Calculated properties

At the r²SCAN level, BaCa3La6Sc4Mg6Ge10H6 [P4mm] shows a cell volume V of 769.0 Å³ and a number of formula units Z of 1.
At the DFT-LDA level, 1T-TaTe₂ [P-3m1] shows a cell volume V (Z = 1) of 76.36 Å³ and a volume per atom of 25.45 Å³.
At the rev-vdW-DF2 level, Hf₂Pd [Fm-3m] shows a cell volume V of 261.4 Å³, a number of formula units Z of 4 and a volume per atom of 21.79 Å³.
According to r²SCAN, GaZn₄Cu₅ [P4/mmm] has a cell volume V (10 atoms) of 125.8 Å³ and a volume per atom of 12.58 Å³.
At the r2SCAN+SOC level, MoIr3Al2 [P4/mmm] shows a cell volume V of 83.07 Å³ and a number of atoms in the cell of 6.
According to r²SCAN, Fe3Pt [Fm-3m] has a cell volume V of 207.5 Å³ and a number of formula units Z of 4.
According to HSE06+D3, Mg2SnSe4 [I-4] has a cell volume V (14 atoms) of 368.3 Å³.
At the DFT-LDA level, AgIn [Pmma] shows a cell volume V of 75.78 Å³, a number of formula units Z of 2 and a volume per atom of 18.94 Å³.
At the r²SCAN level, SnSi₅C₆ [C2] shows a cell volume V (Z = 2) of 267.3 Å³ and a volume per atom of 11.14 Å³.
According to PBE+D3, AlBSb₂ [P-6m2] has a cell volume V (4 atoms) of 126.1 Å³ and a volume per atom of 31.54 Å³.
At the r²SCAN level, CuK₅S₃ [P-62m] shows a cell volume V of 285.4 Å³, a number of atoms in the cell of 9 and a volume per atom of 31.71 Å³.
At the SevenNet-0 (machine-learned potential) level, MgNiPtTi [F-43m] shows a cell volume V (Z = 4) of 236.8 Å³.